First-principles data

CHGNet 0.3.0 (machine-learned potential) gives orthorhombic Fe1 Hf3 [Cmcm] (+3% biaxial strain in the (001) plane) (remark: doubtful: it relaxed to a cell whose proportions differ from the given one's by over 8%) a volume of 19.5 Å³ per atom.
r2SCAN+rVV10 predicts that triclinic As2 O11 Te3 [P$\bar{1}$] has a volume of 14.5 Å³ per atom.